- SrMgSi (Pnma), (101) face, terminated by SrSi over Sr, from the bulk band edges: DFT (r2SCAN) surface ionization energy 2.45 eV
- 6H-ZnS (P63mc), Cl on S's site, site 2a at 0 0 0.13: r²SCAN with HSE06 band edges (remark: further charges may be stable) transition level above valence band (+1/-1) 3.29 eV, transition level below conduction band (+1/-1) 0.10 eV
- ScPuO$_{3}$ (Pnma): r²SCAN shifted to the HSE06 gap refractive index at long wavelengths 2.12, electronic permittivity 4.49, refractive index at 589 nm 2.18, birefringence at long wavelengths 0.033, birefringence at 589 nm 0.046, Abbe number 19
- CoIn2 (P-1), (11-1) surface, ending in In over Co: DFT (r2SCAN) outer atoms move out from slab middle (In) 0.10 Å